Simulation summary

Al2AsP (P-4m2, No. 115) was studied in r2SCAN with HSE06 band edges, where its p-type pinning energy E_pin(p) − E_VBM equals -0.26 eV and its n-type pinning energy below the conduction band minimum equals -1.04 eV.
Within PET-OMat-S (machine-learned potential), ZrIr7 (Fm-3m) is found to have a Hill shear modulus of 177.4 GPa, an E_VRH of 442.4 GPa, an elastic stiffness coefficient c11 of 465.8 GPa, an elastic stiffness coefficient c12 of 204.2 GPa, an elastic stiffness coefficient c44 of 217.6 GPa and a polycrystalline Poisson's ratio ν (Hill average) of 0.247.
Ba7SrTi8O24 (I4mm) was studied in r2SCAN+U, where its total magnetic moment per atom equals 0.00 μ_B/atom.
Within r2SCAN+rVV10 with HSE06 band edges, an indium vacancy in AgIn2PSe2 (I-4m2, No. 119) (remark: further charges may be stable) is found to have a (-/+) level relative to the valence band maximum of 0.39 eV and a (-/+) level's depth below the conduction band minimum of 0.46 eV.
Within DFT (PBEsol), K2AgIrCl6 (P-3m1, No. 164) ([1-100] axis strained uniaxially by +0.5%) is found to have a lowest q = 0 optical phonon frequency ν_opt (minus sign if imaginary) of -29.75 cm⁻¹.
PdZn2 (Cmm2, No. 35) was studied in DFT (r2SCAN), where its worst-axis ρ0λ equals 37.4 ×10⁻¹⁶ Ω m².
A neutral germanium-on-tin antisite (3-fold site) in SnGe3S2Se2 (Cm, No. 8) (supercell size: 32 atoms) was studied in PBEsol0, where its calculated maximum bandgap in the neighbourhood of the Fermi energy equals 1.966 eV and its calculated energy gap between occupied and unoccupied states equals 1.966 eV.
Co2NiRh (I-4m2) was studied in DFT (r2SCAN), where its 3d-projected local density of states at the Fermi level per eV per cobalt atom equals 0.72, its 3d-projected local density of states at the Fermi level per eV per nickel atom equals 0.48 and its 4d-projected local density of states at the Fermi level per eV per rhodium atom equals 0.56.
Within hybrid DFT (HSE06), ZnMnCrS4 (Imma, No. 74) is found to have a calculated bandgap Eg for a single spin orientation of 1.84 eV.
Within DFT (r2SCAN), In2Al2PSb3 (P3m1, No. 156) is found to have a lowest q = 0 optical phonon frequency ν_opt (minus sign if imaginary) of 33.80 cm⁻¹.
Within the study of doping limits (r2SCAN, against HSE06's band edges), ScRhO3 (P2_1/c, No. 14) is found to have a CBM energy minus n-type Fermi-level pinning energy of 0.849 eV and a p-type doping limit above the VBM of -1.05 eV.
YFeW2O8 (P-1, No. 2) (T = 600 K) was studied in r2SCAN+U, where its lattice thermal conductivity equals 1.7 W/m-K, its lattice thermal conductivity κ_pure of isotopically pure material equals 1.7 W/m-K, its lattice thermal conductivity including grain-boundary scattering (100 nm grains) equals 1.6 W/m-K, its lattice contribution to the thermal diffusivity equals 0.54 mm²/s, its isochoric heat capacity per unit volume equals 3.17 MJ/(m³ K) and its heat-capacity-weighted mean anharmonic linewidth relative to frequency (%) equals 5.2.
CaNiPdGeSi (Pma2) (2 + 2 superlattice) was studied in DFT (r2SCAN), where its density of electronic states g(E) within roughly 0.4 eV on either side of the Fermi level equals 0.482 states/eV per atom.
Sr3AsN (P21/m) was studied in r2SCAN+rVV10, where its average volume of strontium atoms by Bader partitioning equals 23.4 Å3, its average volume of arsenic atoms by Bader partitioning equals 55.6 Å3 and its average volume of nitrogen atoms by Bader partitioning equals 30.1 Å3.
C10H12N6O (C2/c, No. 15) was studied in r2SCAN+rVV10, where its enthalpy of formation equals 0.08 eV per atom.
SrMg2O3 (Immm, No. 71) (constrained to the BaMg2O3 lattice) was studied in optB86b-vdW, where its calculated Eg equals 3.01 eV.